Calculations on a-Ta0.84La0.16O2.34 with r²SCAN+rVV10 (remark: a learned potential made the glass) yield an electronic dielectric constant of 4.19 and a static dielectric constant of 20.2. Calculations on amorphous Ga52Si28W20 oxide with r²SCAN+rVV10 (remark: a learned potential made the glass; the cells have voids) yield an electronic dielectric constant of 2.86 and a static dielectric constant of 7.63. With r²SCAN+rVV10, we obtain for amorphous Zn80Ga20 oxide (remark: a learned potential made the glass) an electronic dielectric constant of 4.05 and a static dielectric constant of 12.1. With r²SCAN+rVV10, we obtain for a-Si0.85Al0.09Sr0.06O1.895 (remark: a learned potential made the glass) an electronic dielectric constant of 2.24 and a static dielectric constant of 4.78. With r²SCAN+rVV10, we obtain for a-In0.7Zn0.2Sn0.1O1.45 (remark: a learned potential made the glass) an electronic dielectric constant of 4.49 and a static dielectric constant of 14.4. Calculations on amorphous Si90B10 oxynitride with 57% N with r²SCAN+rVV10 (remark: a learned potential made the glass) yield an electronic dielectric constant of 3.29 and a static dielectric constant of 6.54. With r²SCAN+rVV10, we obtain for a-SiOxNy (N/(N+O) = 0.27) (remark: a learned potential made the glass) an electronic dielectric constant of 2.62 and a static dielectric constant of 5.04. Calculations on amorphous Sb31Ge22Se47 with r²SCAN+rVV10 (remark: a learned potential made the glass) yield an electronic dielectric constant of 12.1 and a static dielectric constant of 23.1. Calculations on a-B26C48N26 (3.254 g/cc) with r²SCAN+rVV10 (remark: a learned potential made the glass; the glass is under strong stress) yield an electronic dielectric constant of 8.71 and a static dielectric constant of 11.8. With r²SCAN+rVV10, we obtain for a-Si0.35Al0.31B0.2P0.14O1.815 (remark: a learned potential made the glass) an electronic dielectric constant of 2.26 and a static dielectric constant of 4.39.